First-principles data

According to r²SCAN, LiYSe2 (space group P4/mmm) has a magnetic moment of 0.00 μB/formula unit.